Within r²SCAN, Hf5S8 (No. 166) is found to have a mean atoms-in-molecules (AIM) basin volume for Hf of 12.6 Å3 and a mean atoms-in-molecules (AIM) basin volume for S of 25.2 Å3.

TiPtBi (No. 166) was studied in r2SCAN+rVV10, where its mean atoms-in-molecules (AIM) basin volume for Ti equals 10.6 Å3, its mean atoms-in-molecules (AIM) basin volume for Pt equals 27.4 Å3 and its mean atoms-in-molecules (AIM) basin volume for Bi equals 31.7 Å3.

Li2B2S5 (No. 63) was studied in r²SCAN, where its mean atoms-in-molecules (AIM) basin volume for Li equals 4.2 Å3, its mean atoms-in-molecules (AIM) basin volume for B equals 4.0 Å3 and its mean atoms-in-molecules (AIM) basin volume for S equals 32.3 Å3.

Within r²SCAN, Ba2Zn4Al3Sn (No. 115) is found to have a mean atoms-in-molecules (AIM) basin volume for Ba of 26.6 Å3, a mean atoms-in-molecules (AIM) basin volume for Zn of 22.9 Å3, a mean atoms-in-molecules (AIM) basin volume for Al of 19.4 Å3 and a mean atoms-in-molecules (AIM) basin volume for Sn of 28.9 Å3.

YHfSbO6 (No. 163) was studied in r²SCAN, where its mean atoms-in-molecules (AIM) basin volume for Y equals 13.0 Å3, its mean atoms-in-molecules (AIM) basin volume for Hf equals 10.0 Å3, its mean atoms-in-molecules (AIM) basin volume for Sb equals 8.8 Å3 and its mean atoms-in-molecules (AIM) basin volume for O equals 14.5 Å3.

CuZn2F6 (No. 136) was studied in r2SCAN+U, where its mean atoms-in-molecules (AIM) basin volume for Cu equals 8.8 Å3, its mean atoms-in-molecules (AIM) basin volume for Zn equals 8.6 Å3 and its mean atoms-in-molecules (AIM) basin volume for F equals 12.7 Å3.

RbPb2F7 (No. 65) was studied in r²SCAN, where its mean atoms-in-molecules (AIM) basin volume for Rb equals 28.1 Å3, its mean atoms-in-molecules (AIM) basin volume for Pb equals 16.0 Å3 and its mean atoms-in-molecules (AIM) basin volume for F equals 16.6 Å3.

Ba2MgAg4Sn3 (No. 115) was studied in r²SCAN, where its mean atoms-in-molecules (AIM) basin volume for Ba equals 28.2 Å3, its mean atoms-in-molecules (AIM) basin volume for Mg equals 9.7 Å3, its mean atoms-in-molecules (AIM) basin volume for Ag equals 27.5 Å3 and its mean atoms-in-molecules (AIM) basin volume for Sn equals 29.9 Å3.

Within r²SCAN, BiGaTeO6 (No. 163) is found to have a mean atoms-in-molecules (AIM) basin volume for Bi of 17.9 Å3, a mean atoms-in-molecules (AIM) basin volume for Ga of 7.0 Å3, a mean atoms-in-molecules (AIM) basin volume for Te of 8.5 Å3 and a mean atoms-in-molecules (AIM) basin volume for O of 13.7 Å3.

Within r²SCAN, CrRh2Pt3 (No. 70) is found to have a mean atoms-in-molecules (AIM) basin volume for Cr of 9.6 Å3, a mean atoms-in-molecules (AIM) basin volume for Rh of 14.0 Å3 and a mean atoms-in-molecules (AIM) basin volume for Pt of 16.4 Å3.

La2AuGe3 (Imm2) was studied in r²SCAN, where its mean atoms-in-molecules (AIM) basin volume for La equals 23.2 Å3, its mean atoms-in-molecules (AIM) basin volume for Au equals 27.3 Å3 and its mean atoms-in-molecules (AIM) basin volume for Ge equals 23.3 Å3.

NbVO5 (No. 14) was studied in r²SCAN, where its mean atoms-in-molecules (AIM) basin volume for Nb equals 9.0 Å3, its mean atoms-in-molecules (AIM) basin volume for V equals 7.8 Å3 and its mean atoms-in-molecules (AIM) basin volume for O equals 17.2 Å3.